C10H16N4O2 (space group P-1) | r2SCAN+rVV10 | electrons per atom (filled shells, N 2p): 3.6 | band centre from the valence band top (filled shells, N 2p): -3.76 eV
C18H20N4O4 (space group P1) | r2SCAN+rVV10 | electrons per atom (filled shells, N 2p): 3.2 | band centre from the valence band top (filled shells, N 2p): -6.06 eV
GaZn5 (space group P-62m) | DFT-r2SCAN | electrons per atom (filled shells, Zn 3d): 10 | band centre from the Fermi level (filled shells, Zn 3d): -8.06 eV | electrons per atom (filled shells, Ga 4s): 1.6 | band centre from the Fermi level (filled shells, Ga 4s): -7.23 eV | electrons per atom (filled shells, Ga 4p): 3.5 | band centre from the Fermi level (filled shells, Ga 4p): -4.10 eV
Zn2FrF6 (space group P-31m) | DFT-r2SCAN | electrons per atom (filled shells, Zn 3d): 9.8 | band centre from the Fermi level (filled shells, Zn 3d): -3.91 eV | electrons per atom (filled shells, F 2p): 5.7 | band centre from the Fermi level (filled shells, F 2p): -2.27 eV
Ho2Te5O13 (space group P-1) | r2SCAN+rVV10 | electrons per atom (filled shells, Ho 5d): 1.2 | band centre from the valence band top (filled shells, Ho 5d): -3.37 eV | electrons per atom (filled shells, Te 5s): 1.4 | band centre from the valence band top (filled shells, Te 5s): -8.05 eV | electrons per atom (filled shells, Te 5p): 1.9 | band centre from the valence band top (filled shells, Te 5p): -4.27 eV
Ru3ZrC (space group Pm-3m) | DFT-r2SCAN | electrons per atom (filled shells, Zr 4d): 2.7 | band centre from the Fermi level (filled shells, Zr 4d): -2.98 eV | electrons per atom (filled shells, Ru 4d): 7.1 | band centre from the Fermi level (filled shells, Ru 4d): -2.93 eV | electrons per atom (filled shells, C 2p): 3.1 | band centre from the Fermi level (filled shells, C 2p): -6.01 eV
La2RuPt3Ga4 (space group P-4m2) | DFT-r2SCAN | electrons per atom (filled shells, La 5d): 2.0 | band centre from the Fermi level (filled shells, La 5d): -2.82 eV | electrons per atom (filled shells, La 4f): 0.2 | band centre from the Fermi level (filled shells, La 4f): -1.95 eV | electrons per atom (filled shells, Ru 4d): 7.5 | band centre from the Fermi level (filled shells, Ru 4d): -1.87 eV
Ba6Ge2ON (space group P21/c) | r2SCAN+rVV10 | electrons per atom (filled shells, Ba 5p): 5.9 | band centre from the Fermi level (filled shells, Ba 5p): -13.14 eV | electrons per atom (filled shells, Ge 4s): 1.7 | band centre from the Fermi level (filled shells, Ge 4s): -6.81 eV | electrons per atom (filled shells, Ge 4p): 4.0 | band centre from the Fermi level (filled shells, Ge 4p): -0.52 eV
Fe5NiO8 (space group C2/m) | r2SCAN+U | electrons per atom (filled shells, Ni 3d): 8.2 | band centre from the valence band top (filled shells, Ni 3d): -4.10 eV | electrons per atom (filled shells, Fe 3d): 5.8 | band centre from the valence band top (filled shells, Fe 3d): -6.44 eV | electrons per atom (filled shells, O 2p): 5.2 | band centre from the valence band top (filled shells, O 2p): -4.73 eV
Os3K2O5Cl7 (space group C2/c) | DFT-r2SCAN | electrons per atom (filled shells, K 3p): 6.0 | band centre from the Fermi level (filled shells, K 3p): -12.77 eV | electrons per atom (filled shells, Os 5d): 5.6 | band centre from the Fermi level (filled shells, Os 5d): -4.43 eV | electrons per atom (filled shells, O 2p): 4.7 | band centre from the Fermi level (filled shells, O 2p): -5.46 eV
Ru4FeV3 (space group R-3m) | DFT-r2SCAN | electrons per atom (filled shells, V 3d): 3.8 | band centre from the Fermi level (filled shells, V 3d): -2.85 eV | electrons per atom (filled shells, Fe 3d): 6.4 | band centre from the Fermi level (filled shells, Fe 3d): -3.76 eV | electrons per atom (filled shells, Ru 4d): 7.3 | band centre from the Fermi level (filled shells, Ru 4d): -3.43 eV
Ho(C2O4)F·4H2O (space group C2/c) | r2SCAN+rVV10 | electrons per atom (filled shells, O 2p): 4.8 | band centre from the valence band top (filled shells, O 2p): -3.13 eV | electrons per atom (filled shells, F 2p): 5.6 | band centre from the valence band top (filled shells, F 2p): -2.76 eV
RuCoTiSi (space group F-43m) | DFT-r2SCAN | electrons per atom (filled shells, Si 3p): 3.0 | band centre from the Fermi level (filled shells, Si 3p): -4.74 eV
C21H21NO (space group P1) | r2SCAN+rVV10 | electrons per atom (filled shells, C 2p): 2.9 | band centre from the valence band top (filled shells, C 2p): -5.09 eV | electrons per atom (filled shells, H 1s): 0.7 | band centre from the valence band top (filled shells, H 1s): -5.91 eV | electrons per atom (filled shells, O 2p): 4.7 | band centre from the valence band top (filled shells, O 2p): -2.85 eV
In4MnAgS8 (space group R3m) | DFT-r2SCAN | electrons per atom (filled shells, In 5p): 1.5 | electrons per atom (filled shells, S 3p): 4.7 | band centre from the Fermi level (filled shells, S 3p): -3.14 eV
Ra2GeF8 (space group C2/m) | DFT-r2SCAN | electrons per atom (filled shells, Ge 4s): 0.5 | band centre from the valence band top (filled shells, Ge 4s): -6.88 eV | electrons per atom (filled shells, Ge 4p): 0.7 | band centre from the valence band top (filled shells, Ge 4p): -4.08 eV | electrons per atom (filled shells, F 2p): 5.7 | band centre from the valence band top (filled shells, F 2p): -1.63 eV
WTiCaBa3O9 (space group P63mc) | DFT-r2SCAN | electrons per atom (filled shells, Ba 5p): 5.9 | band centre from the valence band top (filled shells, Ba 5p): -10.91 eV | electrons per atom (filled shells, Ti 3d): 2.1 | band centre from the valence band top (filled shells, Ti 3d): -2.41 eV | electrons per atom (filled shells, W 5d): 3.1 | band centre from the valence band top (filled shells, W 5d): -4.26 eV
InMn8V3 (space group P3m1) | DFT-r2SCAN | electrons per atom (filled shells, In 5p): 2.9 | band centre from the Fermi level (filled shells, In 5p): -3.37 eV
Sr3LaPd8 (space group R3m) | DFT-r2SCAN | electrons per atom (filled shells, La 5d): 2.2 | band centre from the Fermi level (filled shells, La 5d): -2.81 eV | electrons per atom (filled shells, La 4f): 0.2 | band centre from the Fermi level (filled shells, La 4f): -2.39 eV | electrons per atom (filled shells, Pd 4d): 9.5 | band centre from the Fermi level (filled shells, Pd 4d): -2.84 eV
dimercury(I) monofluorophosphate (space group Ibam) | DFT-r2SCAN | electrons per atom (filled shells, F 2p): 5.5 | band centre from the valence band top (filled shells, F 2p): -5.86 eV
RuCrAs (space group Pnma) | DFT-r2SCAN | electrons per atom (filled shells, Cr 3d): 5.0 | band centre from the Fermi level (filled shells, Cr 3d): -2.16 eV | electrons per atom (filled shells, Ru 4d): 7.4 | band centre from the Fermi level (filled shells, Ru 4d): -2.87 eV | electrons per atom (filled shells, As 4s): 1.5 | band centre from the Fermi level (filled shells, As 4s): -12.66 eV
ZrIn2F11 (space group Ibam) | DFT-r2SCAN | electrons per atom (filled shells, In 5s): 0.4 | band centre from the valence band top (filled shells, In 5s): -4.79 eV | electrons per atom (filled shells, In 5p): 0.5 | band centre from the valence band top (filled shells, In 5p): -3.00 eV | electrons per atom (filled shells, Zr 4d): 1.4 | band centre from the valence band top (filled shells, Zr 4d): -2.93 eV
Ga6Ir5Rh (space group Cmmm) | DFT-r2SCAN | electrons per atom (filled shells, Rh 4d): 8.4 | band centre from the Fermi level (filled shells, Rh 4d): -3.41 eV | electrons per atom (filled shells, Ir 5d): 8.1 | band centre from the Fermi level (filled shells, Ir 5d): -3.75 eV | electrons per atom (filled shells, Ga 4s): 1.0 | band centre from the Fermi level (filled shells, Ga 4s): -8.76 eV
Rh4La2Ge3Sb (space group P-4m2) | DFT-r2SCAN | electrons per atom (filled shells, Ge 4s): 1.4 | band centre from the Fermi level (filled shells, Ge 4s): -9.11 eV | electrons per atom (filled shells, Ge 4p): 2.7 | band centre from the Fermi level (filled shells, Ge 4p): -3.42 eV | electrons per atom (filled shells, Sb 5s): 1.4 | band centre from the Fermi level (filled shells, Sb 5s): -10.35 eV
NpBiAgS4 (space group Imma) | r2SCAN+rVV10 | electrons per atom (filled shells, Ag 4d): 9.8 | band centre from the valence band top (filled shells, Ag 4d): -3.23 eV | electrons per atom (filled shells, Bi 6s): 2.0 | band centre from the valence band top (filled shells, Bi 6s): -10.06 eV | electrons per atom (filled shells, Bi 6p): 2.1 | electrons per atom (filled shells, Np 6d): 2.3
MnKCs2F6 (space group I4/mmm) | r2SCAN+U | electrons per atom (filled shells, F 2p): 5.7 | band centre from the valence band top (filled shells, F 2p): -3.46 eV
Ru2WTa3 (space group P4/mmm) | DFT-r2SCAN | electrons per atom (filled shells, Ta 5d): 3.8 | band centre from the Fermi level (filled shells, Ta 5d): -3.36 eV | electrons per atom (filled shells, W 5d): 5.1 | band centre from the Fermi level (filled shells, W 5d): -2.68 eV | electrons per atom (filled shells, Ru 4d): 7.3 | band centre from the Fermi level (filled shells, Ru 4d): -3.59 eV
BaDy2Te4 (space group Pnma) | r2SCAN+rVV10 | electrons per atom (filled shells, Ba 5p): 6.0 | band centre from the valence band top (filled shells, Ba 5p): -13.33 eV | electrons per atom (filled shells, Dy 5d): 1.9 | electrons per atom (filled shells, Te 5s): 1.7 | band centre from the valence band top (filled shells, Te 5s): -10.40 eV | electrons per atom (filled shells, Te 5p): 4.8
Ga4Pd2IrSr (space group R-3m) | DFT-r2SCAN | electrons per atom (filled shells, Ga 4p): 2.2 | band centre from the Fermi level (filled shells, Ga 4p): -3.48 eV
C14H15BrN2O (space group P21) | r2SCAN+rVV10 | electrons per atom (filled shells, C 2p): 2.8 | band centre from the valence band top (filled shells, C 2p): -4.80 eV | electrons per atom (filled shells, H 1s): 0.7 | band centre from the valence band top (filled shells, H 1s): -5.58 eV | electrons per atom (filled shells, O 2p): 4.8 | band centre from the valence band top (filled shells, O 2p): -3.26 eV
U3O6S2 (space group Amm2) | r2SCAN+U | electrons per atom (filled shells, S 3p): 4.3 | band centre from the valence band top (filled shells, S 3p): -1.78 eV
BiInNi2Ti2 (space group I-42d) | DFT-r2SCAN | electrons per atom (filled shells, In 5p): 2.7 | band centre from the valence band top (filled shells, In 5p): -2.14 eV | electrons per atom (filled shells, Bi 6s): 1.7 | band centre from the valence band top (filled shells, Bi 6s): -11.74 eV | electrons per atom (filled shells, Bi 6p): 3.8 | band centre from the valence band top (filled shells, Bi 6p): -3.48 eV